Computed values

With r²SCAN, we obtain for thenardite (sodium sulfate) a shear modulus of 25.0 GPa, a Young's modulus of 63.9 GPa, a Poisson ratio of 0.28, a density of 2.70 g/cm³, a hydrostatic bulk modulus of 47.3 GPa and a universal anisotropy index of 0.63. In the lab, Na2SO4 (Fddd) shows a shear modulus of 22.3 GPa (thenardite, single crystal, 298 K, isotropic average), a density of 2700 kg/m³ (323 to 373 K) and a bulk modulus of 43.4 GPa (thenardite, single crystal, 298 K, adiabatic).
With r²SCAN, we obtain for Sn₂BeMgAs₄ (space group I4̄) a powder d of 67.4 pm/V, a largest d with pump and harmonic polarised alike of 92.1 pm/V and a Miller ratio of 0.068 pm/V.
Calculations on ScMgCa₂Se₄ (space group P2/m) with r²SCAN (remark: metallic, and in good metals electrons carry most of the heat) yield a bulk over shear modulus of 1.53, a longitudinal sound speed of 5.29 km/s, a transverse sound speed of 3.12 km/s, a mean sound speed of 3.46 km/s, a Debye temperature of 362 K and a minimum lattice thermal conductivity of 0.79 W/(m K).
With r²SCAN, we obtain for Ag₂YF₆ (space group Immm) a field gradient Vzz (Ag) of -13.3 ×10²¹ V/m², a field gradient's asymmetry (Ag) of 0.38, a field gradient Vzz (Y) of -3.83 ×10²¹ V/m² and a field gradient's asymmetry (Y) of 0.74.
Calculations on calcium replacing titanium (Ca_Ti) in anatase (titanium dioxide) with DD-RSH-CAM yield an emission width at 300 K (electron capture at charge -1) of 0.83 eV.
Calculations on Al₈Pd₄Sr (space group I4/mmm) with r²SCAN yield a mean Bader basin volume (Sr) of 17.1 Å³, a mean Bader basin volume (Pd) of 25.1 Å³ and a mean Bader basin volume (Al) of 12.2 Å³.
With r²SCAN, we obtain for Sr₂IrO₄ (distrontium iridium tetroxide) (space group I4/mmm) a mean Bader charge (Sr) of 1.60 e, a mean Bader charge (Ir) of 1.78 e and a mean Bader charge (O) of -1.24 e.
With r²SCAN+DMFT at 600 K with a fixed double counting, we obtain for MnMoNb₄ (space group P4/mmm) (double counting: fixed, bands: r2scan, kelvin: 600) a resistivity's change with a tenth of the assumed scattering rate of 87 %.
Calculations on C₂₆H₃₁N₃O₆ (space group P1) with r²SCAN+rVV10 shifted to the HSE06 gap yield a refractive index at 589 nm (at 37° from c) of 1.64, a refractive index at 589 nm (at 48° from b) of 1.76 and a refractive index at 589 nm (at 45° from b) of 1.77.
With HSE06+SOC, we obtain for electrons in the conduction band of high-pressure δ-vanadium pentoxide a Seebeck coefficient at 600 K (doping 1e+18 per cm³) of -712 μV/K, a Seebeck coefficient at 600 K (doping 1e+19 per cm³) of -514 μV/K, a Seebeck coefficient at 600 K (doping 1e+20 per cm³) of -317 μV/K and a Seebeck coefficient at 600 K (doping 1e+21 per cm³) of -131 μV/K.
With r²SCAN+rVV10 with HSE06 band edges, we obtain for a sulfur-on-tungsten antisite (S_W) in W₂SeS₃ (space group Pm) (Wyckoff site 1b, x = 0.49, y = 0.5, z = 1.0, growth conditions minimizing the defect formation energy) a formation energy with Fermi level at valence band top (charge +1) of 4.37 eV, a formation energy with Fermi level at valence band top (charge 0) of 4.23 eV, a formation energy with Fermi level at valence band top (charge -1) of 5.00 eV, a formation energy with Fermi level at valence band top (charge -2) of 6.25 eV and a formation energy with Fermi level at valence band top (charge -3) of 8.26 eV.
Calculations on GaIn₄Ag₇ (space group C2/m) with r²SCAN yield a mean Bader charge (Ag) of -0.21 e, a mean Bader charge (In) of 0.33 e and a mean Bader charge (Ga) of 0.16 e.
Calculations on CsFeMoF6 (space group Imma) with r²SCAN+U yield a site moments (Mo) of 1.73 μB.
With r²SCAN with HSE06 band edges, we obtain for a tantalum-on-yttrium antisite (Ta_Y) in tetragonal barium yttrium tantalate a transition level above valence band (+2/+1) of 4.62 eV, a transition level below conduction band (+2/+1) of 0.44 eV, a transition level above valence band (+1/-1) of 4.87 eV and a transition level below conduction band (+1/-1) of 0.19 eV.
Calculations on electrons in the conduction band of ScNb₃P₆O₂₄ (space group R3) with r²SCAN+SOC (remark: The electrons are so heavy that they may hop rather than move in bands, which the calculation assumes) yield a Seebeck coefficient at 300 K (doping 1e+18 per cm³) of -733 μV/K, a Seebeck coefficient at 300 K (doping 1e+19 per cm³) of -534 μV/K, a Seebeck coefficient at 300 K (doping 1e+20 per cm³) of -336 μV/K and a Seebeck coefficient at 300 K (doping 1e+21 per cm³) of -134 μV/K.
With r²SCAN+D3(BJ)+SOC, we obtain for AlScCu₂Se₄ (space group I4̄2m) a volume of 22 Å³/atom.
Calculations on a (0 0 1) slab of Ga₃IrY₃ (space group C2/m) (Ga-terminated, with Ir beneath) with r²SCAN yield a tensile surface stress averaged over directions of 2.2 N/m.
With r²SCAN+SOC, we obtain for electrons in Ba3P4O13 (space group P-1) a Seebeck coefficient at 600 K (doping 1e+18 per cm³) of -498 μV/K, a Seebeck coefficient at 600 K (doping 1e+19 per cm³) of -302 μV/K and a Seebeck coefficient at 600 K (doping 1e+20 per cm³) of -127 μV/K.
Calculations on the 99Ru Mössbauer resonance in RuMgBiO₆ (space group P3̄1c) with r²SCAN yield an isomer shift against Ru metal (Ru) of 0.13 mm/s, a quadrupole coupling (Ru) of 0.06 mm/s, a field gradient Vzz (Ru) of 0.76 ×10²¹ V/m² and a field gradient's asymmetry (Ru) of 0.41.
Calculations on Au₂Pd₅Ti (space group I4/mmm) with r²SCAN yield an energy of formation of -0.4 eV/atom.
Calculations on Gd3BiO7 (space group Cmcm) with HSE yield a calculated widest gap near the Fermi level of 2.401 eV, a calculated gap between filled and empty levels of 2.401 eV and a largest spin moment on one atom of 6.952 μB.
Calculations on Ca₃Sr₃GeO₈ (space group C2/m) with HSE yield a calculated band gap of 3.5 eV.
With r²SCAN, we obtain for Mg2InN (space group Cmcm) an interband ε2 (0.5 eV) of 1.7, an interband ε2 (0.75 eV) of 7.0, an interband ε2 (1 eV) of 42, an interband ε2 (1.25 eV) of 19, an interband ε2 (1.5 eV) of 11 and an interband ε2 (2 eV) of 14.
Calculations on Fe₄Mn₅O₁₂ (space group P1̄) with r²SCAN+U yield an energy above hull of 8 meV/atom and a density of 4.90 g/cm³.
Calculations on Ni₂HfB₄ (space group Immm) with r²SCAN yield an absorption of a small sphere in water (400 to 700 nm) of 16 μm²/μm³ and an absorption of a small sphere in water (700 to 1350 nm) of 5.0 μm²/μm³.
With PET-MAD-S 1.6 (machine-learned potential), we obtain for B₃Al₂P₄As (space group R3m) a lowest optical phonon at the zone centre (negative if imaginary) of 65.99 cm⁻¹, a mean lattice thermal conductivity at 300 K of 35.86 W/(m K), a lattice thermal conductivity across the c axis at 300 K of 47.31 W/(m K), a lattice thermal conductivity along the c axis at 300 K of 12.96 W/(m K) and a mean lattice thermal conductivity at 300 K with a single isotope of each element of 36.97 W/(m K).
Calculations on PtPd₃Ca₆O₁₂ (space group P1̄) with r²SCAN yield a density of 5.63 g/cm³, an energy above competing phases of 47 meV/atom and a cohesive energy of 4.99 eV/atom.
Calculations on Sc3US6 (space group P21/m) with r²SCAN shifted to the HSE06 gap yield a calculated onset above band gap of 0.01 eV, an onset of direct absorption at 10 per μm of 0.52 eV, a direct absorption at 589 nm of 6.3 per μm and an efficiency of an ideal solar cell 0.5 μm thick by direct absorption of 12.7 %.
Calculations on a neutral aluminum-on-lanthanum antisite (Al_La) in Al₄ZnCu₃La₂ (space group P4̄m2) (30 atoms per supercell) with r²SCAN yield a mean outward shift of the defect site's first shell of neighbours of -0.009 Å and a largest shift of a host atom of 0.263 Å.
With r²SCAN+rVV10, we obtain for F-43m CdSe(100) on P-4m2 InGaSb2(001) [zincblende (100)], fit 4 a shortest distance across of 2.71 Å.
With r²SCAN, we obtain for Zr3NiO (space group Cmcm) (at 300 K) a frequency below which heat is carried in 100 nm grains (50%) of 84 cm-1 and a frequency below which heat is carried in 100 nm grains (90%) of 158 cm-1.
Calculations on PdFe₂Hf₃ (space group P4/mmm) with r²SCAN yield an interband ε2 (0.5 eV) of 34, an interband ε2 (0.75 eV) of 23, an interband ε2 (1 eV) of 24, an interband ε2 (1.25 eV) of 23, an interband ε2 (1.5 eV) of 23 and an interband ε2 (2 eV) of 16.